Computed values

At the r2SCAN+rVV10 level, I-42d SiO2(001) on Fd-3m Ge(111) shows a shortest nearest-neighbour distance across the interface of 1.80 Å.
According to Boltzmann equation in r2SCAN, Al4B6O15 (R3) has a proportion of κ_L due to wave-like phonon tunnelling at room temperature (Boltzmann equation, r2SCAN) of 2.84 %, a max/min LTC anisotropy at room temperature (DFT-r2SCAN + BTE) of 2.25, a r2SCAN BTE phonon thermal conductivity κ_ph in the direction of poorest heat conduction at room temperature of 10.72 W/mK, a mean fractional phonon linewidth ⟨Γ/ω⟩ at room temperature from r²SCAN of 0.8 % and an average lattice thermal conductivity at room temperature from the Boltzmann transport equation with r2SCAN of 15.20 W/mK.
At the r2SCAN+U+rVV10 level, CoThCl6 (P2_1/c) shows a density of 4.05 g/cc and a formation energy with respect to competing phases of 21 meV atom⁻¹.
At the r2SCAN level, Cs2Ca3(SO4)4 (P2_1/c) shows an average Bader volume of Cs of 37.0 Å3, an average Bader volume of Ca of 12.2 Å3, an average Bader volume of S of 3.5 Å3 and an average Bader volume of O of 17.1 Å3.
According to r2SCAN, W3VSi2C6 (P3m1) has an a-axis lattice constant of 3.113 Å, a c of 16.80 Å, a density of 8.605 g/cc, an average distance from each atom to its closest neighbor of 1.947 Å, a smallest first-neighbour distance of silicon of 1.881 Å and a distance from Si to its farthest first-shell neighbor of 1.958 Å.
According to r2SCAN+U, CaCrF5 (P2_1/c) has an electron effective mass of 2.00 mₑ.
According to r2SCAN+U, CaCrTi(PO4)3 (R3c) (remark: without LO-TO splitting) has a highest optical phonon frequency at Γ of 1240 1/cm.
At the r2SCAN level, LaMgB3O7 (Cmme) (for T = 300 K) shows a median heat-carrier MFP of 26 nm, a median velocity of the phonons responsible for heat conduction of 3.8 km s⁻¹ and a median lifetime of the phonons responsible for heat conduction of 8.1 ps.
At the r2SCAN level, KTl2ZnF5 (Immm) shows an energy above the convex hull of 46 meV atom⁻¹, an atomization energy per atom of 3.57 eV atom⁻¹, a density of 6.38 g/cc and a ΔE_f with SOC of -2.324 eV atom⁻¹.
According to r2SCAN, CaMn2AsN (Cmcm) has a mean-field transition temperature T_MF of 1490 K, a Θ_CW of -2790 K, a bandwidth of spin-wave excitations of 236 meV and a fastest spin-wave speed of 81 km s⁻¹.
At the r2SCAN with spin–orbit coupling level, hole transport in HoNiBi (F-43m) (remark: The undoped crystal's own electrons and holes change the coefficient by 10 μV/K or more up to 10¹⁸ per cm³ at 300 K, up to 10¹⁹ at 600 K and up to 10²⁰ at 900 K, and the second set's often at heavier doping and lower temperature too. Those values, of which some even have their sign reversed, hang on the gap, and on giving electrons and holes the same relaxation time. In the DFT code and without spin-orbit coupling, HSE06 gives these bands a gap of 0.30 eV) shows a maximum S²σ/τ at room temperature of 5.8 ×10¹⁰ W/(m K² s), a maximum S²σ/τ at 600 K of 16 ×10¹⁰ W/(m K² s) and a maximum S²σ/τ at 900 K of 30 ×10¹⁰ W/(m K² s).
At the r2SCAN+rVV10 level, BaAu2GeSe4 (I222) shows a formation energy per atom of -0.77 eV atom⁻¹.
At the r2SCAN level, TaFe2 (P6_3/mmc) shows a mean Bader charge on tantalum atoms of 0.82 e and a mean Bader charge on iron atoms of -0.41 e.
At the r2SCAN level, Sc2Zr2CBi2 (I4/mmm) shows a reflectivity at 450 nm of 37 %, a reflectivity at 550 nm of 44 %, a reflectivity at 633 nm of 39 % and a reflectivity at 650 nm of 38 %.
At the r2SCAN level, Zr5Al (P-62m) shows a reflectivity at 450 nm of 56 %, a reflectivity at 550 nm of 59 %, a reflectivity at 633 nm of 64 % and a reflectivity at 650 nm of 64 %.
At the r2SCAN level, HfNi2Pt (P4/mmm) shows a cell volume per atom of 13.8 Å³/atom.
At the r2SCAN level, ScPd2AuZn2 (P-3m1) shows a Fermi-level DOS projected onto Sc 3d orbitals (per eV per Sc atom) of 0.84, a Fermi-level DOS projected onto Pd 4d orbitals (per eV per Pd atom) of 0.22, a Fermi-level DOS projected onto Au 5d orbitals (per eV per Au atom) of 0.097 and a Fermi-level DOS projected onto Zn 3d orbitals (per eV per Zn atom) of 0.008.
At the r2SCAN level, TiNbGa6 (P4/mmm) shows a CIE L* of 78, a CIE a* of -1, a b* of -5 and a CIELAB chroma C* of 5.
According to PET-OMat-S (machine-learned potential), Fe replacing Cu (FeCu) in Ba3Au4Cu2 (C2/m) (1/6 substitution) has an energy of substitution of 1.39 eV.
At the the study of doping limits (r2SCAN, against HSE06's band edges) level, Li2BaSiTe4 (I-42m) shows an upper limit of the Fermi level under n-type doping, measured down from the CBM of 0.167 eV and a p-type dopability limit above the valence band edge of -0.24 eV.
At the r2SCAN level, Ba3Pt4As4 (Immm) shows a C44 of 41.3 GPa, a C55 of 26.7 GPa and a C66 of 29.9 GPa.
According to r2SCAN+rVV10 with HSE06 band edges, O on Te's site in Rb5LiO2Te (P4/mmm) has a (+1/0) donor level below the conduction band of 1.42 eV.
At the r2SCAN level, a pair of Ca_Gd and Gd_Ca antisite defects in Ca4GdO(BO3)3 (GdCOB) (Cm) (charge: 0) shows an energy required to interchange two atoms on nearby lattice sites of 0.38 eV.
According to r2SCAN+rVV10, LaPS4 (P2_1/m) has a first-neighbor distance r(P–S) of 2.02 Å and a first-neighbor distance r(La–S) of 2.94 Å.